AuBe5-type ZrNi5 in F-43m, #216
functional: DFT-r2SCAN
volume of the unit cell: 293.8 Å³
number of formula units Z: 4

orthorhombic Ru6Pt6CuNi3 in Fmm2, #42
functional: DFT-PBEsol
volume of the conventional unit cell: 856.6 Å³
number of atoms in the cell: 64

orthorhombic FeGeF7 in C2221, #20
functional: r²SCAN+U+rVV10
volume of the unit cell: 417.6 Å³
number of atoms in the cell: 36

monoclinic CrFeSb4 in P2/m, #10
functional: DFT-PBEsol
volume of the unit cell (Z = 1): 122.2 Å³

Zn3SeTe2 in P63mc
functional: r²SCAN+D4
unit-cell volume: 316.1 Å³
number of atoms in the cell: 12

tetragonal HfRhPtGa in I-4m2, #119
functional: DFT-r2SCAN
cell volume V: 125.6 Å³
number of formula units Z: 2
volume per atom: 15.70 Å³

Nb3In in Pm-3n
functional: DFT-PBEsol
unit cell volume: 145.7 Å³
number of formula units Z: 2

rock-salt KBr
functional: DFT-PBE
conventional cell volume (8 atoms): 302.4 Å³

orthorhombic InMoO4 in Cmmm, #65
functional: r²SCAN+U
volume of the unit cell: 144.6 Å³
number of formula units Z: 2

Mg2Hg2S3Se in R3m
functional: DFT-HSE06
unit cell volume (hexagonal axes): 603.1 Å³
number of formula units Z: 3

cubic Sr2Au in Fm-3m, #225
functional: r²SCAN+SOC
conventional cell volume (12 atoms): 439.5 Å³
volume per atom: 36.62 Å³

Ti3TaFe8AlSi3 in Pm-3m
functional: DFT-r2SCAN
unit-cell volume (Z = 1): 185.9 Å³

tetragonal CoNi2Al3 in P4/mmm, #123
functional: DFT-PBEsol
unit cell volume (12 atoms): 139.8 Å³

rhombohedral CdZnAsCl in R3m, #160
functional: PET-OMAD-S (machine-learned potential)
unit cell volume (hexagonal axes): 306.4 Å³
number of atoms in the cell: 12

Pb2SSe in P4/mmm
functional: PET-OMat-S (machine-learned potential)
unit cell volume (4 atoms): 114.4 Å³

rhombohedral Na5CuSbAs in R3m, #160
functional: optPBE-vdW
unit cell volume (hexagonal axes, 24 atoms): 601.5 Å³

Mg3Zn2O5 in I4/mmm
functional: DFT-PBEsol
unit-cell volume (20 atoms): 190.3 Å³
volume per atom: 9.514 Å³

tetragonal Cs2PbSnI6 in P4/mmm, #123
functional: DFT-PBE
volume of the conventional unit cell (10 atoms): 513.8 Å³

Na in Im-3m
functional: DFT-PBE
conventional cell volume: 74.04 Å³
number of atoms in the cell: 2

monoclinic ZnTa2O6 in C2, #5
functional: PET-MAD-S 1.6 (machine-learned potential)
cell volume V (Z = 2): 222.5 Å³
volume per atom: 12.36 Å³

monoclinic AgCdGaSe3 in Cm, #8
functional: DFT-PBEsol
volume of the unit cell: 307.4 Å³
number of formula units Z: 2

L12 TiZn3
functional: WC
volume of the conventional unit cell: 56.83 Å³
number of formula units Z: 1

cubic Ba8Sr8Ca7ZnMo8O48 in F-43m, #216
functional: DFT-r2SCAN
unit-cell volume: 4554 Å³
number of formula units Z: 4
volume per atom: 14.23 Å³

tetragonal HfZrSiGeO8 in I-4m2, #119
functional: DFT-r2SCAN
cell volume (24 atoms): 270.0 Å³